r2SCAN gives Na<sub>2</sub>Mo<sub>2</sub>O<sub>7</sub> (disodium dimolybdate) in C2/m, No. 12 a self-trapping energy of the electron polaron of 1.17 eV, an electron polaron level below the CBM of 2.43 eV and a depth of the self-trapped electron level on Mo of 2.43 eV. r2SCAN gives KBaSrYTi4O12 in P2/c a self-trapping energy of the electron polaron of 0.84 eV, an electron polaron level below the CBM of 1.99 eV and a depth of the self-trapped electron level on Ti of 1.99 eV. r²SCAN+rVV10 predicts that orthorhombic molybdic oxide has a self-trapping energy of the electron polaron of 0.22 eV and an electron polaron level below the CBM of 0.71 eV.